First-principles data

Formula; Space group; Method; Result
C12H22B12Cl12N4; #2; r2SCAN+rVV10; "mean Bader atomic volume of carbon 9.9 Å^3; mean Bader atomic volume of hydrogen 6.4 Å^3; mean Bader atomic volume of boron 5.7 Å^3; mean Bader atomic volume of nitrogen 10.8 Å^3; mean Bader atomic volume of chlorine 31.6 Å^3"
MgPdCuIn; #216; DFT-r2SCAN; "palladium 4d occupation number per atom 9.5; EF-referenced center of mass of the occupied Pd 4d partial DOS -3.34 eV; copper 3d occupation number per atom 9.8; EF-referenced center of mass of the occupied Cu 3d partial DOS -3.21 eV; indium 5s occupation number per atom 1.3; EF-referenced center of mass of the occupied In 5s partial DOS -6.38 eV"
CsSmS2; #194; r2SCAN+rVV10; "electron density-of-states effective mass 1.2 m_e; effective conduction band density of states (300 K) 3.3e+19 cm⁻³; energy of the next conduction band above the lowest one 0.28 eV; effective mass of holes 1.4 m_e; effective hole mass for density of states calculations 3.9 m_e; effective density of states for holes at T = 300 K 1.9e+20 cm⁻³"
Fr2AgAmBr6; #225; r2SCAN+rVV10; "energy above the hull (EAH) 0.0 meV/atom; calculated density 5.88 g/cm³; spin-orbit-corrected formation energy per atom -1.680 eV atom⁻¹"